Formula  Space group  Theory  Result
Ga4NSb3  Pmm2  DFT (LDA)  volume of the conventional unit cell (8 atoms) 181.6 Å³
rhombohedral KNbO3  R3m  DFT-PBEsol  volume of the conventional unit cell (hexagonal axes, Z = 3) 192.3 Å³